First-principles data

- Pt(001) on a BaO-terminated BaZrO3(001) substrate: r²SCAN+rVV10 spacing 2.45 Å
- Sb(0001) on a CeO2(111) substrate: r²SCAN+rVV10 spacing 2.27 Å
- Pd(001) on an YTaO4(010) substrate: r²SCAN+rVV10 spacing 1.98 Å
- CuZn(110) on SiC(10−10) (4H structure): r²SCAN+rVV10 spacing 1.61 Å
- Cu(001) on a LaInO3(100) substrate: r²SCAN+rVV10 spacing 1.67 Å
- CuPd(110) on an anatase-type TiO2(001) substrate: r²SCAN+rVV10 spacing 1.89 Å
- Hf(0001) on a Pd2Si(11−21) substrate: r²SCAN+rVV10 spacing 2.09 Å
- Re(0001) on a tetragonal zirconia-type ZrO2(001) substrate: r²SCAN+rVV10 spacing 1.74 Å
- TiAl(101) on a CaO(110) substrate: r²SCAN+rVV10 spacing 2.45 Å
- Os(0001) on Al2O3(100) (β-gallia structure): r²SCAN+rVV10 spacing 2.38 Å
- Cu3Au(111) on a Zr-terminated SrZrO3(101) substrate: r²SCAN+rVV10 spacing 2.24 Å